DFT results

compound  symmetry  case  theory  remark  result
Ba₂Ga₃Si  No. 187  -  r2SCAN meta-GGA  -  lattice constant a 4.328 Å; cell length c 10.30 Å; calculated density 5.090 g/cc; average nearest-neighbor distance 2.859 Å
GeSi2N4  Fd-3m  at 5 GPa  HSE06 hybrid DFT  -  computed bandgap energy 4.87 eV
AgRuGa  No. 47  -  DFT (PBEsol)  -  enthalpy of formation 0.16 eV/atom
Mg₂HgTe₃  No. 9  -  r2SCAN meta-GGA  -  enthalpy of formation -0.76 eV/atom
C7H5NO5Pb  P21/c  -  r²SCAN+rVV10  -  hole effective mass mh* at 13° from [100] 1.9 m_0; mh* (∥ b) 2.6 m_0; mh at 13° to the (001) plane normal 4.9 m_0
ordered In₀.₈Ga₀.₂  No. 125  -  r2SCAN meta-GGA  -  L* value 93; CIE a* 0.00; CIE 1976 b* coordinate 0.00; C* (CIELAB color) 0.00
ScRhSi₂  No. 62  -  r2SCAN meta-GGA  -  computed bandgap energy 0.00 eV
Ca₂ZnOsO₆  No. 14  189Os nuclear gamma resonance (NGR) spectrum  r2SCAN meta-GGA  -  Os Mössbauer isomer shift with respect to the ¹⁸⁹Ir source -0.91 mm/s
Sr₂Pt₃ZnAl₄  No. 115  -  r2SCAN meta-GGA  -  interband ε2 at 0.5 eV 90; interband ε2 at 0.75 eV 58; interband ε2 at 1 eV 34; interband ε2 at 1.25 eV 31; interband ε2 at 1.5 eV 20; interband ε2 at 2 eV 14
Ca₃Mg₅Si₈O₂₄  No. 1  -  r²SCAN shifted to the HSE06 gap  -  direct absorption onset at α = 1 μm⁻¹ 6.98 eV; computed E_onset − Eg 0.22 eV; direct absorption onset at α = 10 μm⁻¹ 8.28 eV; absorption coefficient at 589 nm from direct transitions 0.00 per μm; ideal PCE at 0.5 μm absorber thickness (direct transitions only) 0.0 %
NiScAlO₄  No. 74  neutral vacancy on the Ni sublattice, Ni-rich  r²SCAN+U  -  change in total magnetic moment 1.9 μB
Ti2PtC  R-3m  -  r2SCAN meta-GGA  -  reflectance (λ = 450 nm) 49 %; reflectance (λ = 550 nm) 45 %; reflectance (λ = 633 nm) 41 %; reflectance (λ = 650 nm) 42 %
ordered K₁.₅Li₀.₅ZnH₄  No. 164  -  r²SCAN shifted to the HSE06 gap  -  index of refraction at 589 nm for light polarized perpendicular to the c-axis 1.78; refractive index for 589 nm light polarised parallel to the c-axis 1.77
Li₃Y₃MnS₈  No. 166  -  r²SCAN shifted to the HSE06 gap  -  computed E_onset − Eg 0.41 eV; direct absorption onset at α = 10 μm⁻¹ 1.94 eV; absorption coefficient at 589 nm from direct transitions 11 per μm; ideal PCE at 0.5 μm absorber thickness (direct transitions only) 22.1 %
Zr₃Ir₂Cu  No. 65  uniaxial [001] strain of -3%  DFT (PBEsol)  -  D(E) averaged from about 0.2 eV below to about 0.2 eV above EF 0.702 states/eV per atom; axial stress under uniaxial loading (tensile positive) -2.405 GPa
La₂IrAgC  No. 123  -  r2SCAN meta-GGA  -  computed band-gap energy (incl. SOC) 0.00 eV
ThNi₂Si₂(103) surface  No. 139  top layer Ni, then Si  r2SCAN meta-GGA  -  surface energy per unit area 1.53 J/m²
Hf₂TiNi₄Sb₄  No. 121  -  r²SCAN+SOC  The undoped crystal's own electrons and holes change the coefficient by 10 μV/K or more up to 10¹⁸ per cm³ at 600 K and up to 10¹⁹ at 900 K, and the second set's often at heavier doping and lower temperature too. Those values hang on the gap, and on giving electrons and holes the same relaxation time. HSE06 gives these bands a gap of 0.73 eV  intrinsic σ/τ at 300 K 1.4e-05 ×10¹⁸ per Ω m s; intrinsic σ/τ at 600 K 0.022 ×10¹⁸ per Ω m s; intrinsic σ/τ at 900 K 0.33 ×10¹⁸ per Ω m s
Y2NiRuAl4  Amm2  -  r2SCAN meta-GGA  metallic, and in good metals electrons carry most of the heat  ratio of bulk to shear moduli (K/G) 1.85; compressional wave velocity 5.67 km/s; shear wave velocity 3.18 km/s; Debye-averaged speed of sound 3.54 km/s; Debye temperature TD 400 K; theoretical minimum κL 0.96 W m⁻¹ K⁻¹
C₁₂H₁₂IN₃O  No. 2  -  r²SCAN+rVV10 shifted to the HSE06 gap  -  refractive index n (λ → ∞) 1.82; electronic dielectric constant 3.29; 589 nm refractive index 1.87; birefringence in the long-wavelength limit 0.268; Δn(589 nm) 0.312; Abbe value 21
C₁₉H₁₅N₂P  No. 2  -  r²SCAN+rVV10  -  atomic volume 10.1 Å^3/atom
Na2SrTi3Se6  C2/m  -  revTPSS  -  calculated density 4.74 g/cc; D(EF) 0.36 per eV per atom
La(SeO3)2  P21/c  -  r2SCAN meta-GGA  -  me* 15.00 m_0
MgIn₂SnAs₄  No. 121  Mg-site Ag, substituted fraction x = 1/5  vdW-DF  doubtful: it includes the strain energy of another functional's geometry  substitution energy 2.22 eV